Computed values

[r2SCAN meta-GGA] IrGeAs [P21/c]: unit-cell volume = 204.6 Å³, number of atoms in the cell = 12
[DFT (PBEsol)] hexagonal Li1 P1 Sr1 [P-6m2, No. 187]: unit-cell volume (Z = 1) = 65.39 Å³
[DFT-LDA] tetragonal Cu1 Ge3 Sr1 [I4mm, No. 107]: unit-cell volume (10 atoms) = 189.2 Å³, volume per atom = 18.92 Å³
[OFR2] cubic ytterbium monophosphide [Fm-3m, No. 225]: unit-cell volume (8 atoms) = 171.4 Å³
[DFT (PBEsol)] ScTaC2 [R-3m]: unit cell volume (hexagonal axes) = 137.2 Å³, number of formula units Z = 3
[r²SCAN+rVV10] monoclinic Nb1 Se5 W1 [P2_1/m, No. 11]: unit-cell volume (Z = 2) = 308.1 Å³
[DFT (PBEsol)] monoclinic As2 Br1 C1 Cl1 Sr2 [Cm, No. 8]: volume of the conventional unit cell = 397.9 Å³, number of atoms in the cell = 14, volume per atom = 28.42 Å³
[PET-OMAD-S (machine-learned potential)] trigonal Al3 As3 B1 Sb1 [P3m1, No. 156]: volume of the conventional unit cell = 175.3 Å³, number of atoms in the cell = 8, volume per atom = 21.91 Å³
[PBE+D3(BJ)] Ga2AlAs3 [P3m1]: conventional cell volume (Z = 1) = 138.5 Å³
[r²SCAN+rVV10] orthorhombic C1 Cd1 Zr3 [Cmcm, No. 63]: conventional cell volume (Z = 4) = 376.2 Å³, volume per atom = 18.81 Å³
[AM05] LuAuGe [P63mc]: unit cell volume (6 atoms) = 116.7 Å³
[HISS] monoclinic N2 Ti1 Y1 [C2/m, No. 12]: unit cell volume (Z = 2) = 91.62 Å³
[DFT (PBEsol)] cotunnite-type SrH2 [Pnma]: unit cell volume (Z = 4) = 170.6 Å³
[DFT (PBEsol)] tetragonal Ba3 N2 O1 Zn1 [P4/mmm, No. 123]: volume of the unit cell = 151.0 Å³, number of atoms in the cell = 7
[r²SCAN+rVV10] TiTe5 [Cmcm]: volume of the conventional unit cell = 766.6 Å³, number of formula units Z = 4
[r2SCAN meta-GGA] orthorhombic As2 Fe4 Y1 [Pnnm, No. 58]: unit cell volume = 212.0 Å³, number of formula units Z = 2
[DFT (PBEsol)] MgZn3S3Se [Cm]: volume of the unit cell = 333.3 Å³, number of formula units Z = 2
[r2SCAN meta-GGA] monoclinic Ga1 P1 Sb1 Sr2 [P2_1/m, No. 11]: unit cell volume (Z = 2) = 304.3 Å³
[DFT (PBE)] orthorhombic Ti1 V1 [Cmmm, No. 65]: volume of the conventional unit cell = 60.68 Å³, number of atoms in the cell = 4
[DFT (PBEsol)] tetragonal In2 La5 Lu1 N2 [I4/mmm, No. 139]: volume of the unit cell (20 atoms) = 499.5 Å³
[DFT (PBEsol)] CaAuO2 [C2/m]: unit cell volume (16 atoms) = 220.9 Å³
[DFT (PBE)] orthorhombic Mg1 O7 Zn6 [Imm2, No. 44]: cell volume (28 atoms) = 346.0 Å³, volume per atom = 12.36 Å³
[r2SCAN meta-GGA] cubic Al12 Fe1 [Im-3, No. 204]: cell volume V = 404.9 Å³, number of atoms in the cell = 26
[r²SCAN+rVV10] monoclinic Mo3 S4 Se3 Te1 W1 [Pm, No. 6]: unit cell volume = 241.2 Å³, number of formula units Z = 1, volume per atom = 20.10 Å³